First-principles data

the ZrS₂(0001) (P-3m1)/InGaSb₂(112) (P-4m2) [zincblende (110)] interface was studied in r²SCAN+rVV10, where its ideal work of separation (W_sep) equals 0.23 J m-2, its minimum interfacial distance equals 3.31 Å and its interface dipole potential step ΔV equals 0.79 eV.
Within r²SCAN+rVV10, the Ta₂N(0001) (P-31m)/HoMg(111) (Pm-3m) interface is found to have an ideal work of separation (W_sep) of 3.12 J m-2, a minimum interfacial distance of 2.18 Å and a contact potential Vc of 2.01 eV.
Fm-3m YP(100) on P4/mmm TiAl(110) was studied in r²SCAN+rVV10, where its ideal work of separation (W_sep) equals 2.16 J m-2, its minimum interfacial distance equals 2.50 Å and its contact potential Vc equals -0.13 eV.
Within r²SCAN+rVV10, P21/m Nb2Se3(10-1) on Im-3m Ta(100) is found to have an ideal work of separation (W_sep) of 2.28 J m-2, a minimum interfacial distance of 2.55 Å and a contact potential Vc of 0.852 eV.
Within r²SCAN+rVV10, the NaF(100) (Fm-3m)/KBrO₃(11-20) (R3m) interface is found to have an ideal work of separation (W_sep) of 0.285 J m-2, a minimum interfacial distance of 2.30 Å and an interface dipole potential step ΔV of -0.489 eV.
C2/c Cu6Sn5(001) on P42/nmc HfO2(001) was studied in r²SCAN+rVV10 (remark: this method failed a lab check: work of separation), where its ideal work of separation (W_sep) equals 0.665 J m-2.
Pd(001) on SrO-ended SrTiO3(001) (cubic perovskite structure) was studied in r²SCAN+rVV10 (remark: this method failed a lab check: a work of adhesion's change between two substrates), where its separation work equals 1.15 J m-2, its min(W_sep, 2γ_metal) equals 1.15 J m-2 and its contact angle θ equals 117 °.
the Ca₃SnO(110) (Pm-3m)/ZnS(110) (F-43m) interface was studied in r²SCAN+rVV10, where its ideal work of separation (W_sep) equals 1.49 J m-2, its minimum interfacial distance equals 2.59 Å and its interface dipole potential step ΔV equals -2.70 eV.
Within r²SCAN+rVV10, the Pb₂O₃(100) (P2₁/c)/CaSnO₃(001) (Pnma) interface is found to have an ideal work of separation (W_sep) of 0.921 J m-2, a minimum interfacial distance of 2.25 Å and an interface dipole potential step ΔV of 0.274 eV.
the KCl(100) (Fm-3m)/CaCd₂Sb₂(10-11) (P-3m1) interface was studied in r²SCAN+rVV10, where its ideal work of separation (W_sep) equals 0.336 J m-2, its minimum interfacial distance equals 2.88 Å and its interface dipole potential step ΔV equals -1.44 eV.
Within r²SCAN+rVV10, the NbPd₃(112) (I4/mmm)/LiPd(0001) (P-6m2) interface, lattice match 3 is found to have an ideal work of separation (W_sep) of 3.57 J m-2, a minimum interfacial distance of 2.69 Å and a contact potential Vc of -0.239 eV.
the AgCl(110) (Fm-3m)/La₂O₃(110) (Ia-3) interface was studied in r²SCAN+rVV10, where its ideal work of separation (W_sep) equals 1.04 J m-2, its minimum interfacial distance equals 2.13 Å and its interface dipole potential step ΔV equals 2.59 eV.
P4/nmm LaCuOSe(102) on F-43m ZnSe(100) was studied in r²SCAN+rVV10, where its ideal work of separation (W_sep) equals 0.807 J m-2, its minimum interfacial distance equals 1.94 Å and its interface dipole potential step ΔV equals -0.787 eV.
P-4m2 AlInAs2(112) [zincblende (110)] on Pm-3m Ca3PN(110) was studied in r²SCAN+rVV10, where its ideal work of separation (W_sep) equals 0.75 J m-2 and its minimum interfacial distance equals 2.68 Å.
Within r²SCAN+rVV10, the MnGa(001) (P4/mmm)/Ti₈C₅(01-12) (R-3m) interface is found to have an ideal work of separation (W_sep) of 3.07 J m-2 and a minimum interfacial distance of 2.05 Å.
Au(111) on Sc-ended ScB2(0001) (aluminium diboride structure) was studied in r²SCAN+rVV10, where its separation work equals 3.62 J m-2, its contact angle θ equals 0 ° and its separation between the metal and substrate slabs equals 2.39 Å.